Calculated properties

Sc5Sn3 [P63/mcm] by r2SCAN meta-GGA → mean E_vac for a set of vacancies 1.86 eV
Pr2Tb3Si4 [P21/c] by r2SCAN meta-GGA → mean E_vac for a set of vacancies 1.49 eV
cubic Heusler Ni2MnGa by r2SCAN meta-GGA → mean E_vac for a set of vacancies 0.66 eV
LaMg2Ni [Cmcm] by r2SCAN meta-GGA → mean E_vac for a set of vacancies 1.44 eV